Computed values

| formula | symmetry | case | functional | remark | result |
|---|---|---|---|---|---|
| TaMoRu2Ni2Si6 | #8 | +2% [001] uniaxial strain | r2SCAN | - | density of states within about 0.4 eV of the Fermi level 0.366 states/eV per atom; energy relative to the unstrained cell 1.684 meV/atom; uniaxial stress, positive in tension 1.772 GPa |
| PdInTiTe3 (palladium indium titanium telluride) | #11 | - | r²SCAN+rVV10 | - | plasma frequency 2.02 eV; rms Fermi velocity 3.02 ×10⁵ m/s; resistivity times mean free path 40.6 ×10⁻¹⁶ Ω m²; lowest plasma frequency 0.98 eV; highest plasma frequency 3.05 eV; resistivity times mean free path along best axis 18.7 ×10⁻¹⁶ Ω m² |
| Ca4Al6O13 (calcium aluminum oxide) | #217 | electrons | r²SCAN with spin–orbit coupling | - | Seebeck coefficient at 300 K (doping 1e+18 per cm³) -399 μV/K; Seebeck coefficient at 300 K (doping 1e+19 per cm³) -208 μV/K; Seebeck coefficient at 300 K (doping 1e+20 per cm³) -66 μV/K |
| Th2S5 | Pbcn | N on S's site, site 8d at 0.1 0.4 0.15 | r²SCAN with HSE06 band edges | further charges may be stable | unpaired electrons (charge 0) 1; unpaired electrons (charge -1) 0.00 |
| SrCa2Si (strontium calcium silicide) | #123 | - | HSE12s | - | volume 35.0 Å³/atom |
| InAlPSb | R3m | neutral In-on-Al antisite (next to 3 P and 1 Sb), 32-atom cell, from the pure elements | r²SCAN+D3(BJ)-ATM | - | formation energy 0.06 eV |
| Au2Ni3AgIn2 intermetallic | #21 | - | r2SCAN | without LO-TO splitting | highest zone-center phonon frequency 201 cm-1 |
| Ba3Ti2S7 (barium titanium sulfide) | #139 | (001) facet, S-terminated, with Ba beneath, from the bulk band edges | HSE06 | - | surface ionization energy 4.26 eV |